Calculated properties

Within r2SCAN+rVV10, RbTl₂BSe₃ in No. 4 is found to have a unit cell volume of 399.1 Å³ and a number of atoms in the cell of 14.